Task: estimate the HSE06 result for an In antisite on the Cu site (In_Cu) in Cu₂InAlTe₄ (I4̄2m, No. 121) (remark: further charges may be stable).
Answer: (2+/+) defect level above the top of the valence band 1.11 eV, (2+/+) defect level below the bottom of the conduction band 0.08 eV, (+/0) defect level above the top of the valence band 1.17 eV and (+/0) defect level below the bottom of the conduction band 0.02 eV

Task: estimate the r2SCAN with HSE06 band edges result for a C atom occupying an O lattice site (C_O) in α-PbO2-type germania (remark: further charges may be stable).
Answer: (2+/+) defect level above the top of the valence band 1.87 eV and (2+/+) defect level below the bottom of the conduction band 2.11 eV

Task: estimate the HSE06 result for a Se vacancy (V_Se) in orthorhombic antimony triselenide (Wyckoff 4c, x = 0.21, y = 0.25, z = 0.31) (remark: further charges may be stable).
Answer: (2+/0) defect level above the top of the valence band 1.02 eV and (2+/0) defect level below the bottom of the conduction band 0.42 eV

Q: What does HSE06 give for a Sr–vacancy defect pair (Sr_Hf–V_O) in hafnia (Pca2₁, No. 29) (remark: the host may rearrange around Sr_Hf–v_O(+2))?
A: The (2+/0) defect level above the top of the valence band is 0.68 eV and the (2+/0) defect level below the bottom of the conduction band is 5.41 eV.

Task: estimate the HSE06 result for a P atom occupying a Si lattice site (P_Si) in zinc silicate phase II.
Answer: (+/0) defect level above the top of the valence band 4.67 eV and (+/0) defect level below the bottom of the conduction band 0.06 eV

Task: estimate the HSE06 result for a N self-interstitial (Nᵢ) in wurtzite-derived Mg₂SbN₃ (Cmc2₁, No. 36) (remark: further charges may be stable).
Answer: (0/-) defect level above the top of the valence band 2.29 eV and (0/-) defect level below the bottom of the conduction band 0.41 eV

Q: What does PBE0 give for a Zn atom occupying a Sn lattice site (Zn_Sn) in cassiterite (tin dioxide)?
A: The (+/0) defect level above the top of the valence band is 0.88 eV, the (0/-) defect level above the top of the valence band is 1.38 eV and the (-/2-) defect level above the top of the valence band is 1.62 eV.

Task: estimate the HSE06 result for Al on Ge's site in Zn2Ge2As3P (C2).
Answer: (0/-) defect level above the top of the valence band 0.02 eV and (0/-) defect level below the bottom of the conduction band 1.33 eV